Calculated properties

crystal & space group & theory & result \\
\hline
YSc2GaN4 & C2/m & DFT (PBEsol) & volume of the conventional unit cell (Z = 2) 186.3 Å³; volume per atom 11.65 Å³ \\
monoclinic Li$_2$MgGeSe$_2$S$_2$ & C2, monoclinic & r2SCAN+SOC & volume of the conventional unit cell (Z = 2) 361.6 Å³ \\
tetragonal CoNiPt$_2$ & P4/mmm, tetragonal & EAM (force field) & volume of the conventional unit cell (4 atoms) 51.00 Å³; volume per atom 12.75 Å³ \\
rhombohedral CsWF$_7$ & R3m, rhombohedral & PBE0 & volume of the conventional unit cell (hexagonal axes) 517.0 Å³; number of formula units Z 3; volume per atom 19.15 Å³ \\
K2CdSnO4 & I-4 & DFT (PBEsol) & volume of the conventional unit cell (16 atoms) 287.3 Å³; volume per atom 17.96 Å³ \\
monoclinic Hf$_2$ZrNiSi$_4$ & Pm, monoclinic & r2SCAN+rVV10 & volume of the conventional unit cell 131.0 Å³; number of formula units Z 1 \\
Li2ZnSnSe4 & Pc & optB86b-vdW & volume of the conventional unit cell 397.8 Å³; number of formula units Z 2; volume per atom 24.86 Å³ \\
triclinic LiDy$_4$Al$_2$TaO$_{12}$ & P$\bar{1}$, triclinic & r2SCAN+rVV10 & volume of the conventional unit cell 216.4 Å³; number of atoms in the cell 20; volume per atom 10.82 Å³ \\
monoclinic Ba$_3$FeW$_2$O$_{12}$ & C2/c, monoclinic & DFT (r2SCAN) & volume of the conventional unit cell (72 atoms) 1184 Å³ \\
monoclinic Zn$_3$TeS$_2$ & Cc, monoclinic & DFT (r2SCAN) & volume of the conventional unit cell 534.7 Å³; number of atoms in the cell 24 \\
monoclinic FeZrF$_7$ & C2/c, monoclinic & r2SCAN+U+rVV10 & volume of the conventional unit cell 451.1 Å³; number of atoms in the cell 36; volume per atom 12.53 Å³ \\
trigonal Hf$_2$ZrBC$_2$ & P3m1, trigonal & DFT (PBE) & volume of the conventional unit cell 79.20 Å³; number of formula units Z 1; volume per atom 13.20 Å³ \\
monoclinic SnCdSeTe & P2$_1$/m, monoclinic & rev-vdW-DF2 & volume of the conventional unit cell (Z = 2) 231.0 Å³ \\
monoclinic BaTeH$_6$ & C2, monoclinic & DFT (PBEsol) & volume of the conventional unit cell 213.2 Å³; number of atoms in the cell 16 \\
orthorhombic Sr$_2$TiF$_6$ & Cmcm, orthorhombic & r2SCAN+U & volume of the conventional unit cell 522.4 Å³; number of formula units Z 4 \\
trigonal SrEu$_2$I$_6$ & P$\bar{3}$1m, trigonal & r2SCAN+rVV10 & volume of the conventional unit cell 404.6 Å³; number of atoms in the cell 9 \\